DFT results

With r²SCAN shifted to the HSE06 gap, we obtain for Gd(SH)3 (P63/m) a refractive index at long wavelengths of 2.18, an electronic permittivity of 4.75, a refractive index at 589 nm of 2.26, a birefringence at long wavelengths of 0.008, a birefringence at 589 nm of 0.016 and a Abbe number of 19. With r²SCAN+rVV10, we obtain for K<sub>3</sub>ZnCl<sub>5</sub> (I4/mcm) an energy above hull of 0.0 meV/atom, a cohesive energy of 3.26 eV/atom and a density of 2.50 g/cm³. Calculations on Na<sub>2</sub>AgPbF<sub>8</sub> (Cmmm) with DFT (r2SCAN) yield a calculated least direct gap of 1.34 eV and a calculated band gap with spin-orbit coupling of 1.29 eV. Calculations on IrSb<sub>2</sub> (P2<sub>1</sub>/c) with DFT (r2SCAN) yield a mean on site force constant (Ir) of 246 N/m and a mean on site force constant (Sb) of 193 N/m. With DFT (r2SCAN), we obtain for NiPt<sub>3</sub>Zn<sub>4</sub> (I4/mmm) a unscreened plasma energy of free electrons of 7.00 eV, a least unscreened plasma energy over polarisations of 6.22 eV, a lowest plasmon of 15.08 eV, a plasmonic quality −ε1/ε2 at 633 nm of 0.41, a sunlight absorbed by an opaque piece of 35 % and a daylight through a 10 nm film of 29 %. Calculations on Zr2MnCd (P4/mmm) (at 7.5 GPa) with PBEsol+SOC yield a density of states within about 0.2 eV of the Fermi level of 0.831 states/eV per atom. Calculations on the (100) surface of GdScGe (I4/mmm) (4.2 Å film) with DFT (PBEsol) yield a mean distance to the nearest neighbour of 2.773 Å, a distance between the film's outermost nuclei of 2.899 Å and a shortest distance between two atoms of 2.695 Å. Calculations on Ag<sub>3</sub>Sc<sub>2</sub>GeSe<sub>6</sub> (C2/m) with DFT (r2SCAN) yield an absorption of a small sphere in water (400 to 700 nm) of 6.9 μm²/μm³ and an absorption of a small sphere in water (700 to 1350 nm) of 4.1 μm²/μm³. With hybrid DFT (HSE06), we obtain for Ca<sub>2</sub>Cu<sub>4</sub>Sn<sub>3</sub>Ge (P-4m2) a calculated band gap of 0.0 eV. Calculations on CoAuSn<sub>2</sub> (P-3m1) with DFT (r2SCAN) yield a magnetic moment of 0.0 μB per atom. Calculations on MoCoP (P-62m) with DFT (r2SCAN) yield a permittivity at 633 nm (ε1) of 8.6 and a permittivity at 633 nm (ε2) of 23. With DFT (r2SCAN), we obtain for Sr<sub>3</sub>SF<sub>3</sub> (R-3) (T = 300 K) a cubic forces at classical thermal displacements percent of harmonic of 21, a four phonon percent of heat carrying phonons scattering of 5 and a tunnelling percent of conductivity of 7. With DFT (r2SCAN), we obtain for Ti<sub>2</sub>Ru<sub>5</sub>AlB<sub>2</sub> (P4/mbm) (remark: metallic, and in good metals electrons carry most of the heat) a bulk over shear modulus of 1.88, a longitudinal sound speed of 7.11 km/s, a transverse sound speed of 3.96 km/s, a mean sound speed of 4.41 km/s, a Debye temperature of 567 K and a minimum lattice thermal conductivity of 1.6 W/(m K). Calculations on BaCaGe (Pnma) with DFT (r2SCAN) yield an electron mass (along b) of 0.21 m_e, an electron mass (along c) of 0.46 m_e and an electron mass (along a) of 0.64 m_e. Calculations on amorphous SiLaAlO<sub>x</sub> (Si:La:Al = 45:28:27) with r²SCAN+rVV10 (remark: a learned potential made the glass) yield a density of 3.871 g/cm³, a Young's modulus of 84.841 GPa, a mean coordination of the cations of 5.018, a mean bond length of 2.041 Å and a formation energy of -3.288 eV/atom. Calculations on MgAlB14 (Imma) with DFT (r2SCAN) yield a nearest neighbours (B–B) of 1.72 Å, a nearest neighbours (Al–B) of 2.10 Å and a nearest neighbours (Mg–B) of 2.42 Å. Calculations on Eu2CdZn (P4/mmm) with DFT (r2SCAN) yield a wavelength (dip in reflectance) of 560 nm and a reflectance (dip in reflectance) of 45 %. Calculations on InBi<sub>2</sub> (P2<sub>1</sub>/m) with r²SCAN+rVV10 yield a unscreened plasma energy of free electrons of 4.42 eV, a least unscreened plasma energy over polarisations of 3.26 eV, a lowest plasmon of 12.02 eV, a plasmonic quality −ε1/ε2 at 633 nm of 0.25, a sunlight absorbed by an opaque piece of 33 % and a daylight through a 10 nm film of 16 %. With PBEsol+SOC, we obtain for SmAlH<sub>6</sub> (R-3m) a magnetic moment of 0.6 μB per atom. With DFT (r2SCAN), we obtain for ordered Mg<sub>0.75</sub>Zn<sub>0.25</sub>O (Cmmm) a bulk over shear modulus of 1.51, a longitudinal sound speed of 8.53 km/s, a transverse sound speed of 5.06 km/s, a mean sound speed of 5.60 km/s, a Debye temperature of 790 K and a minimum lattice thermal conductivity of 2.3 W/(m K). Calculations on RbMn4O8 (C2/m) with r²SCAN+U yield a volume of 11 Å³ per atom. With DFT (r2SCAN), we obtain for PdPaS3 (P21/c) a volume of 22 Å³ per atom. With hybrid DFT (HSE06), we obtain for FrLuCuS<sub>3</sub> (Cmcm) a calculated least direct gap of 0.96 eV. With HISS, we obtain for ordered ZrIn<sub>0.5</sub>Al<sub>0.5</sub>(110) (P4/mmm) (t<sub>film</sub> = 6.5 Å) a calculated band gap of 0.0 eV.